Computed values

GGA-PBEsol run on baria (BaO) (P6_3/m, No. 176) finished: VRH shear modulus G = 7.36 GPa, polycrystalline Young's modulus (Hill) = 20.74 GPa, relative total energy (P63/mmc phase taken as zero) = 116.8 meV atom⁻¹, Poisson's ratio from the Hill-averaged bulk and shear moduli = 0.410, speed of sound (longitudinal, polycrystalline) = 3.417 km s⁻¹ [experiment: BaO (Fm-3m): shear modulus = 36 GPa (298 K); BaO (rock salt, Fm-3m): Poisson's ratio = 0.256 (single crystal, 298 K, Hill average from single-crystal constants, ultrasonic pulse), longitudinal speed of sound = 4.528 km/s (296 K, adiabatic, Hill average of single-crystal constants, ultrasonic pulse)]
MACE-MPA-0 (machine-learned potential) run on Pd2CoSn4 (C2/m, No. 12) finished: VRH shear modulus G = 23.67 GPa, polycrystalline Young's modulus (Hill) = 63.95 GPa, Poisson's ratio from the Hill-averaged bulk and shear moduli = 0.351, speed of sound (longitudinal, polycrystalline) = 3.449 km s⁻¹, v_t (polycrystal) = 1.653 km s⁻¹, Debye temperature (elastic) = 202.4 K
PET-OMat-S+D3(BJ) (machine-learned potential) run on ScAs3Se6 (R3m, No. 160) finished: VRH shear modulus G = 22.52 GPa, polycrystalline Young's modulus (Hill) = 55.92 GPa, elastic tensor component C11 = 87.15 GPa, elastic tensor component C12 = 27.25 GPa, elastic tensor component C13 = 17.85 GPa, elastic tensor component C33 = 44.54 GPa
GGA-PBEsol run on MgHg3Se4 (P-43m, No. 215) finished: VRH shear modulus G = 13.99 GPa, polycrystalline Young's modulus (Hill) = 38.38 GPa, elastic tensor component C11 = 60.10 GPa, elastic tensor component C12 = 44.81 GPa, elastic tensor component C44 = 20.95 GPa, Poisson's ratio from the Hill-averaged bulk and shear moduli = 0.372
DFT-LDA run on Ba3GeO (Pm-3m, No. 221), on the lattice of Ba3SnO finished: VRH shear modulus G = 26.19 GPa, polycrystalline Young's modulus (Hill) = 64.33 GPa, elastic tensor component C11 = 79.98 GPa, elastic tensor component C12 = 19.18 GPa, elastic tensor component C44 = 23.71 GPa, Poisson's ratio from the Hill-averaged bulk and shear moduli = 0.228
GGA-PBEsol run on Hg8S6TeSe (Pm, No. 6) finished: VRH shear modulus G = 14.63 GPa, polycrystalline Young's modulus (Hill) = 40.35 GPa, highest zone-center phonon frequency of the computed cell = 273.7 cm-1, excess enthalpy over a mechanical mixture of Pmn21 Hg4S3Se and Pmn21 Hg4S3Te = 1.545 meV atom⁻¹, Poisson's ratio from the Hill-averaged bulk and shear moduli = 0.379, speed of sound (longitudinal, polycrystalline) = 3.110 km s⁻¹
MACE-MPA-0 (machine-learned potential) run on Mg5HgO6 (C2/m) finished: VRH shear modulus G = 74.10 GPa, polycrystalline Young's modulus (Hill) = 188.9 GPa, Poisson's ratio from the Hill-averaged bulk and shear moduli = 0.275, speed of sound (longitudinal, polycrystalline) = 6.587 km s⁻¹, v_t (polycrystal) = 3.672 km s⁻¹, Debye temperature (elastic) = 555.4 K
PET-OMat-S (machine-learned potential) run on KCdP (P-6m2, No. 187) finished: VRH shear modulus G = 17.31 GPa, polycrystalline Young's modulus (Hill) = 43.19 GPa, elastic tensor component C11 = 84.96 GPa, elastic tensor component C12 = 31.05 GPa, elastic tensor component C13 = 5.33 GPa, elastic tensor component C33 = 36.44 GPa
SevenNet-0 (machine-learned potential) run on CaCe3Se4 (Cmmm, No. 65) finished: VRH shear modulus G = 28.25 GPa, polycrystalline Young's modulus (Hill) = 73.44 GPa, Poisson's ratio from the Hill-averaged bulk and shear moduli = 0.300, speed of sound (longitudinal, polycrystalline) = 4.042 km s⁻¹, v_t (polycrystal) = 2.160 km s⁻¹, Debye temperature (elastic) = 240.6 K
PET-OMat-S (machine-learned potential) run on YAg4In (Cmmm, No. 65) finished: VRH shear modulus G = 25.09 GPa, polycrystalline Young's modulus (Hill) = 67.63 GPa, Poisson's ratio from the Hill-averaged bulk and shear moduli = 0.348, speed of sound (longitudinal, polycrystalline) = 3.625 km s⁻¹, v_t (polycrystal) = 1.751 km s⁻¹, Debye temperature (elastic) = 210.8 K
SevenNet-0 (machine-learned potential) run on BaPdO3 (P6_322, No. 182) finished: VRH shear modulus G = 26.51 GPa, polycrystalline Young's modulus (Hill) = 71.52 GPa, elastic tensor component C11 = 108.5 GPa, elastic tensor component C12 = 66.84 GPa, elastic tensor component C13 = 58.82 GPa, elastic tensor component C33 = 123.5 GPa
GGA-PBEsol run on calcium wolframate (CaWO4) (P2/c, No. 13) finished: VRH shear modulus G = 33.88 GPa, polycrystalline Young's modulus (Hill) = 89.40 GPa, Poisson's ratio from the Hill-averaged bulk and shear moduli = 0.319, speed of sound (longitudinal, polycrystalline) = 4.507 km s⁻¹, v_t (polycrystal) = 2.322 km s⁻¹ [experiment: CaWO4 (I41/a): Young's modulus = 96 GPa; CaWO4 (scheelite, I41/a): shear modulus = 37.4 GPa (single crystal, 298 K, isotropic average); CaWO4 (tetragonal, I41/a): Poisson's ratio = 0.31 (293 K, Hill average of single-crystal elastic constants), longitudinal speed of sound = 4.616 km/s (293 K, Hill average of measured adiabatic single-crystal elastic constants), transverse speed of sound = 2.466 km/s (293 K, Hill average of measured adiabatic single-crystal elastic constants)]
PET-OMat-S (machine-learned potential) run on Hf4Au2AlIn (P4/mmm), 1 + 1 superlattice finished: VRH shear modulus G = 32.87 GPa, polycrystalline Young's modulus (Hill) = 89.96 GPa, Poisson's ratio from the Hill-averaged bulk and shear moduli = 0.368, speed of sound (longitudinal, polycrystalline) = 3.453 km s⁻¹, v_t (polycrystal) = 1.576 km s⁻¹, Debye temperature (elastic) = 196.2 K
PET-OMAD-S (machine-learned potential) run on Ba2TiTaO6 (P4/mmm, No. 123) finished: VRH shear modulus G = 107.0 GPa, polycrystalline Young's modulus (Hill) = 266.2 GPa, elastic tensor component C11 = 342.3 GPa, elastic tensor component C12 = 94.87 GPa, elastic tensor component C13 = 94.16 GPa, elastic tensor component C33 = 310.0 GPa
SevenNet-0 (machine-learned potential) run on La2Pd2Ga4SiGe (Pmn21), 2 + 2 superlattice finished: VRH shear modulus G = 20.02 GPa, polycrystalline Young's modulus (Hill) = 55.80 GPa, Poisson's ratio from the Hill-averaged bulk and shear moduli = 0.394, speed of sound (longitudinal, polycrystalline) = 3.971 km s⁻¹, v_t (polycrystal) = 1.663 km s⁻¹, Debye temperature (elastic) = 206.4 K
PET-OMat-S (machine-learned potential) run on Pt3SiGe4 (Pm, No. 6) finished: VRH shear modulus G = 30.89 GPa, polycrystalline Young's modulus (Hill) = 84.60 GPa, Poisson's ratio from the Hill-averaged bulk and shear moduli = 0.369, speed of sound (longitudinal, polycrystalline) = 3.814 km s⁻¹, v_t (polycrystal) = 1.735 km s⁻¹, Debye temperature (elastic) = 221.0 K
PET-MAD-S 1.6+D3(BJ) (machine-learned potential) run on ZnGa2S2Te2 (P1, No. 1) finished: VRH shear modulus G = 25.92 GPa, polycrystalline Young's modulus (Hill) = 64.72 GPa, Poisson's ratio from the Hill-averaged bulk and shear moduli = 0.248, speed of sound (longitudinal, polycrystalline) = 3.962 km s⁻¹, v_t (polycrystal) = 2.292 km s⁻¹, Debye temperature (elastic) = 258.4 K
PET-MAD-S 1.6 (machine-learned potential) run on MoRhCu2 (P4/mmm, No. 123) (remark: doubtful: the cell is unstable against strain in DFT) finished: VRH shear modulus G = 36.25 GPa, polycrystalline Young's modulus (Hill) = 102.0 GPa, elastic tensor component C11 = 240.7 GPa, elastic tensor component C12 = 221.5 GPa, elastic tensor component C13 = 145.7 GPa, elastic tensor component C33 = 190.4 GPa
PET-OMat-S (machine-learned potential) run on Hf3NbCN3 (P3m1, No. 156) finished: VRH shear modulus G = 139.4 GPa, polycrystalline Young's modulus (Hill) = 351.4 GPa, elastic tensor component C11 = 463.9 GPa, elastic tensor component C12 = 138.9 GPa, elastic tensor component C13 = 122.5 GPa, elastic tensor component C33 = 506.1 GPa
PET-MAD-S 1.6+D3(BJ) (machine-learned potential) run on CsNa2NbSe4 (I-42m) finished: VRH shear modulus G = 5.11 GPa, polycrystalline Young's modulus (Hill) = 14.17 GPa, elastic tensor component C11 = 40.25 GPa, elastic tensor component C12 = 18.56 GPa, elastic tensor component C13 = 11.29 GPa, elastic tensor component C33 = 29.04 GPa
SevenNet-l3i5 (machine-learned potential) run on ScSeO3Cl (P21/m) finished: VRH shear modulus G = 20.66 GPa, polycrystalline Young's modulus (Hill) = 54.48 GPa, highest zone-center phonon frequency of the computed cell = 836.4 cm-1, Poisson's ratio from the Hill-averaged bulk and shear moduli = 0.319, speed of sound (longitudinal, polycrystalline) = 4.937 km s⁻¹, v_t (polycrystal) = 2.548 km s⁻¹
MACE-MPA-0 (machine-learned potential) run on Mn2FeIr2CoGa2 (P-4m2) finished: VRH shear modulus G = 75.07 GPa, polycrystalline Young's modulus (Hill) = 198.6 GPa, elastic tensor component C11 = 323.0 GPa, elastic tensor component C12 = 73.16 GPa, elastic tensor component C13 = 165.0 GPa, elastic tensor component C33 = 230.0 GPa
PET-OMat-S (machine-learned potential) run on Ca2LaNi (P4mm) finished: VRH shear modulus G = 12.15 GPa, polycrystalline Young's modulus (Hill) = 31.91 GPa, elastic tensor component C11 = 65.60 GPa, elastic tensor component C12 = 12.80 GPa, elastic tensor component C13 = 16.51 GPa, elastic tensor component C33 = 39.67 GPa
GGA-PBEsol run on Hg2Zn3S3Se2 (R3m, No. 160) finished: VRH shear modulus G = 22.53 GPa, polycrystalline Young's modulus (Hill) = 60.41 GPa, elastic tensor component C11 = 89.71 GPa, elastic tensor component C12 = 47.99 GPa, elastic tensor component C13 = 43.87 GPa, elastic tensor component C33 = 122.7 GPa
PET-OMat-S (machine-learned potential) run on CaYCu2Ge2 (P-3m1, No. 164) finished: VRH shear modulus G = 39.43 GPa, polycrystalline Young's modulus (Hill) = 98.66 GPa, elastic tensor component C11 = 150.7 GPa, elastic tensor component C12 = 45.22 GPa, elastic tensor component C13 = 46.98 GPa, elastic tensor component C33 = 65.18 GPa
GGA-PBEsol run on ZnCd5S2Te4 (P3m1, No. 156) finished: VRH shear modulus G = 15.15 GPa, polycrystalline Young's modulus (Hill) = 41.04 GPa, elastic tensor component C11 = 67.29 GPa, elastic tensor component C12 = 36.99 GPa, elastic tensor component C13 = 32.94 GPa
MACE-MPA-0 (machine-learned potential) run on Co3Ru2 (P4/mmm) finished: VRH shear modulus G = 133.0 GPa, polycrystalline Young's modulus (Hill) = 337.6 GPa, elastic tensor component C11 = 428.8 GPa, elastic tensor component C12 = 128.8 GPa, elastic tensor component C13 = 183.2 GPa, elastic tensor component C33 = 344.2 GPa
PBEsol+D3(BJ) run on RbNa2P (Pmmn) finished: VRH shear modulus G = 9.06 GPa, polycrystalline Young's modulus (Hill) = 23.04 GPa, Poisson's ratio from the Hill-averaged bulk and shear moduli = 0.271, speed of sound (longitudinal, polycrystalline) = 3.411 km s⁻¹, v_t (polycrystal) = 1.911 km s⁻¹
PET-OMat-S (machine-learned potential) run on MoPd3 (I4/mmm, No. 139) finished: VRH shear modulus G = 84.89 GPa, polycrystalline Young's modulus (Hill) = 224.1 GPa, elastic tensor component C11 = 272.4 GPa, elastic tensor component C12 = 181.3 GPa, elastic tensor component C13 = 165.0 GPa, elastic tensor component C33 = 299.5 GPa
PET-OMat-S (machine-learned potential) run on Zr2VC3 (I4/mmm, No. 139) finished: VRH shear modulus G = 157.6 GPa, polycrystalline Young's modulus (Hill) = 381.4 GPa, elastic tensor component C11 = 423.8 GPa, elastic tensor component C12 = 138.6 GPa, elastic tensor component C13 = 93.65 GPa, elastic tensor component C33 = 475.2 GPa
PET-OMat-S (machine-learned potential) run on Ta3NbCo2 (Fmm2) finished: VRH shear modulus G = 65.53 GPa, polycrystalline Young's modulus (Hill) = 177.9 GPa, Poisson's ratio from the Hill-averaged bulk and shear moduli = 0.358, speed of sound (longitudinal, polycrystalline) = 4.705 km s⁻¹, v_t (polycrystal) = 2.213 km s⁻¹, Debye temperature (elastic) = 296.9 K
r2SCAN meta-GGA run on Ga4AlBAs6 (P3m1, No. 156) finished: VRH shear modulus G = 49.46 GPa, polycrystalline Young's modulus (Hill) = 122.7 GPa, elastic tensor component C11 = 145.8 GPa, elastic tensor component C12 = 46.77 GPa, elastic tensor component C13 = 36.97 GPa